At the r²SCAN with HSE06 band edges level, the S vacancy in chalcopyrite AGS shows a transition level above valence band (+2/0) of 0.68 eV, a transition level below conduction band (+2/0) of 1.57 eV, a transition level above valence band (0/-1) of 1.74 eV, a transition level below conduction band (0/-1) of 0.51 eV, a transition level above valence band (-1/-2) of 2.19 eV and a transition level below conduction band (-1/-2) of 0.06 eV.
According to HSE, cubic perovskite caesium cadmium fluoride has an electronic permittivity of 2.42, a refractive index of 1.56, a birefringence of 0.000, a reflectance below the gap of 0.047 and an electronic polarisability of 6.88 Å³ per formula unit.
At the r²SCAN+rVV10 shifted to the HSE06 gap level, AgCsBr2 (space group P4/nmm, #129) shows a refractive index at long wavelengths of 1.84, an electronic permittivity of 3.40, a refractive index at 589 nm of 1.89, a birefringence at long wavelengths of 0.004, a birefringence at 589 nm of 0.008 and a Abbe number of 25.
At the r²SCAN level, Si 2p core electrons in 1T-silicon ditelluride (space group P-3m1, #164) (reference: silicon, in space group 227) shows a binding energy from the Fermi level of 99.64 eV, a binding energy shift of 0.85 eV, an initial state part of the shift of 1.54 eV and a screening part of the shift of -0.69 eV.
At the r²SCAN+rVV10 level, a (0001) slab of potassium tellurate(IV) (space group P-3, #147) shows a surface ionization energy of 4.2 eV.
According to r²SCAN, a (110)-oriented Pb2Pd surface (space group I4/mcm, #140) (2 Pb termination above Pb and, on the other side, Pb termination above 2 Pd) has a mean surface energy of 0.49 J/m² and a mean tensile surface stress averaged over directions of 1.0 N/m.
At the GGA-PBEsol level, GaCo3Mg2 (space group R-3m, #166) (ε_biax = -2% in the (0001) plane) shows a lowest optical phonon at the zone centre (negative if imaginary) of 149.2 cm⁻¹.
According to r²SCAN+rVV10, AlCaKTe3 (space group Cmcm, #63) has a field gradient Vzz (K) of 0.35 ×10²¹ V/m², a field gradient's asymmetry (K) of 0.86, a quadrupole coupling size (K) of 0.517 MHz, a highest NQR line (K) of 0.288 MHz, a field gradient Vzz (Ca) of 1.60 ×10²¹ V/m² and a field gradient's asymmetry (Ca) of 0.27.
According to r²SCAN+rVV10, K2Ge3Te5 (space group C2/m, #12) has a field gradient Vzz (K) of -0.84 ×10²¹ V/m², a field gradient's asymmetry (K) of 0.73, a quadrupole coupling size (K) of 1.23 MHz and a highest NQR line (K) of 0.667 MHz.
According to r²SCAN+rVV10, Ba8P5At (space group I-4, #82) has a mean electron mass of 0.59 m_e.
At the r²SCAN level, Zn6Cu2Ni (space group P-3m1, #164) shows an elastic constant (C11) of 231 GPa, an elastic constant (C12) of 92.5 GPa, an elastic constant (C13) of 61.3 GPa, an elastic constant (C33) of 233 GPa, an elastic constant (C44) of 38.5 GPa and an elastic constant (C14) of 40.6 GPa.
At the r²SCAN level, Pt3NbCa2Si4 (space group P-4m2, #115) shows a quadrupole coupling size (Nb) of 18.2 MHz and a highest NQR line (Nb) of 3.04 MHz.
At the HSE level, interstitial N in amorphous Al3O3N (mean over sites) (remark: this method missed its lab check in oxides; a learned potential made the glass; often inside a band) shows a vertical level above valence band (charge -2 to -3) of 4.57 eV and a vertical level below conduction band (charge -2 to -3) of 0.00 eV.
At the r²SCAN level, Ba2MgAg6Ga (space group R-3m) shows a mean Bader charge (Ba) of 1.29 e, a mean Bader charge (Mg) of 1.39 e, a mean Bader charge (Ag) of -0.68 e and a mean Bader charge (Ga) of 0.09 e.
At the r²SCAN+rVV10 level, InBiBa2Se5 (space group Cmc21, #36) (at 300 kelvin) shows a lattice thermal conductivity within one 100 nm grain (a) of 1.7 W/(m K), a lattice thermal conductivity within one 100 nm grain (b) of 0.53 W/(m K) and a lattice thermal conductivity within one 100 nm grain (c) of 0.66 W/(m K).
At the r²SCAN level, Al4CoSc (space group Cmcm, #63) shows a field gradient Vzz (Sc) of 2.57 ×10²¹ V/m², a field gradient's asymmetry (Sc) of 0.17, a quadrupole coupling size (Sc) of 13.7 MHz, a highest NQR line (Sc) of 2.92 MHz, a field gradient Vzz (Co) of 2.92 ×10²¹ V/m² and a field gradient's asymmetry (Co) of 0.00.
At the HSE level, RuGe (space group C2/m) (on the lattice of CoGe) shows a density of states within about 0.2 eV of the Fermi level of 0.447 states/eV per atom.
At the HSE level, GaAg2BSe4 (space group Aem2, #39) shows a calculated band gap of 1.0 eV.
According to r²SCAN, from the Fermi surface, Nb3Ni2Si (space group Fd-3m) has a mean plasma frequency of 1.64 eV.
At the r²SCAN level, Cu6ScO8 (space group Fm-3m) shows a plasma frequency of 0.99 eV, a rms Fermi velocity of 2.22 ×10⁵ m/s, a resistivity times mean free path of 122 ×10⁻¹⁶ Ω m² and a spin polarisation of current of -49 %.
At the r²SCAN+U level, Cs2UF6 (space group P-3m1) shows a mean Bader basin volume (Cs) of 34.8 Å³, a mean Bader basin volume (U) of 17.2 Å³ and a mean Bader basin volume (F) of 17.1 Å³.
According to r²SCAN, CaPtO3 (space group Pnma) has a rms displacement along one axis at 0 K (Ca) of 0.046 Å, a rms displacement along one axis at 0 K (Pt) of 0.025 Å and a rms displacement along one axis at 0 K (O) of 0.056 Å.
At the r²SCAN+rVV10 level, a-Hf0.76Ta0.17Zr0.07O2.085 (remark: a learned potential made the glass) shows an electronic dielectric constant of 4.47 and a static dielectric constant of 21.2.
According to r²SCAN+rVV10, ordered CrSI0.5Br0.5 (space group Pmm2, #25) has an energy of formation of -1.0 eV/atom.